DFT results

C11H8N2 (Fdd2) by r²SCAN+rVV10 shifted to the HSE06 gap => refractive index at long wavelengths 1.87, electronic permittivity 3.48, refractive index at 589 nm 1.94, birefringence at long wavelengths 0.648, birefringence at 589 nm 0.775, Abbe number 14
BaFeSi4O10 (P4/nmm) by r²SCAN+U => other spins edge below the valence band top 0.22 eV, other spins edge above the conduction band bottom 0.25 eV
CaLa6OsI12 (R-3) by r²SCAN+rVV10 => volume 41.5 Å³ per atom
Li2NiMo3N6 (P63/mcm), double counting: fixed, bands: r2scan, kelvin: 600 by r²SCAN+DMFT at 600 K with a fixed double counting, paramagnetic => paramagnet's gap by DMFT 0.0 eV, mass enhancement by DMFT 1.50, electronic heat capacity coefficient γ by DMFT, per formula unit 5.2 mJ/(mol K²), paramagnet's largest lasting local moment along one axis by DMFT 0.40 μB, largest instantaneous local moment along one axis by DMFT 1.66 μB
SrCaZnGe (F-43m) by r²SCAN => mean Bader charge (Sr) 1.28 e, mean Bader charge (Ca) 1.34 e, mean Bader charge (Zn) -0.76 e, mean Bader charge (Ge) -1.86 e
Co2Si (001) on top of hexagonal CuAlO2 (11-20) by r²SCAN+rVV10 (remark: this method failed a lab check: work of separation) => work of separation 1.49 J/m²
Ca3Th2HfP6 (C2/m) by r²SCAN => electrons per atom (filled shells, Th 6d) 2.5, electrons per atom (filled shells, Th 5f) 0.6, band centre from the valence band top (filled shells, Th 5f) -1.22 eV, electrons per atom (filled shells, Hf 5d) 2.6, electrons per atom (filled shells, P 3p) 4.2, band centre from the valence band top (filled shells, P 3p) -1.81 eV
CaPdP2O7 (Imma) by r²SCAN => hole mass (along a) 0.31 m_e
Ca3Au2Bi2 (Cmmm) by PBEsol => volume 26.1 Å³ per atom
β-AgCuPO4, (0 1 0) surface plane, top layer AgCuO2, then O, from the bulk band edges by HSE06 => surface ionization energy 7.78 eV
amorphous Si4O5N2, interstitial Cu by HSE06 (remark: this method failed its lab check in oxides; a learned potential made the glass; HSE06 spreads holes too much in silica; often metastable) => standard deviation over sites of the transition level above valence band (+2/+1) 0.26 eV
Ca3LaTe4 (Cmmm) by r²SCAN+rVV10 => plasma frequency 2.93 eV, rms Fermi velocity 6.04 ×10⁵ m/s, resistivity times mean free path 34.7 ×10⁻¹⁶ Ω m², lowest plasma frequency 2.75 eV, highest plasma frequency 3.08 eV, resistivity times mean free path along best axis 31.8 ×10⁻¹⁶ Ω m²
CuSO4·5H2O (P-1) by SCAN => net magnetic moment 0.05 μB per atom
Y2RhPt5 (Pbam), neutral Pt antisite on the Y site, cell size N_atoms = 32 by r²SCAN => density of states within about 0.4 eV of the Fermi level 0.795 states/eV per atom
CdHg3Zn3Te7 (R3m), (0001) in-plane biaxial strain of +1.2% by r²SCAN => energy relative to the unstrained cell 2.267 meV/atom, mean in-plane stress, positive in tension 0.929 GPa
C17H17N3O2S (P21) by r²SCAN+rVV10 => formation energy -0.04 eV per atom
Sr3Pd2Ag3 (Cmcm) by r²SCAN => absorption of a small sphere in water (400 to 700 nm) 30 μm²/μm³, absorption of a small sphere in water (700 to 1350 nm) 8.1 μm²/μm³
MgV2O6 (magnesium metavanadate) (C2/c) by r²SCAN => elastic constant (C46) -4.3 GPa
Ag2HgSnS2Se2 (Amm2) by TM (remark: doubtful: the cells may differ in a second way, such as a distortion that only some of them made, so their differences needn't come from the stated change) => reflectance at 589 nm 28.54 %, refractive index at 589 nm 3.063, extinction coefficient at 589 nm 0.797, refractive index at 193 nm 1.966, extinction coefficient at 193 nm 1.837
wolframite-type InVO4 (P2/c) by HSE06 => calculated band gap 3.03 eV
Ag3Sn2Ge3P6 (I-43m), substitutional C impurity at the P site, Δμ at the growth limit of lowest defect ΔHf by r²SCAN with HSE06 band edges => formation energy with Fermi level at valence band top (charge 0) 2.24 eV, formation energy with Fermi level at valence band top (charge -1) 2.26 eV
Ni6Ga5 (C2/m) by r²SCAN => mean Bader basin volume (Ni) 11.9 Å³, mean Bader basin volume (Ga) 12.6 Å³
Y4GaGe3 (Pmm2) by r²SCAN => absorption of a small sphere in water (400 to 700 nm) 13 μm²/μm³, absorption of a small sphere in water (700 to 1350 nm) 8.2 μm²/μm³
AuCuIn2S4 (I-4) by r²SCAN (remark: doubtful: the gap is so narrow that the bands may be crossed or inverted) => calculated smallest direct gap 0.066 eV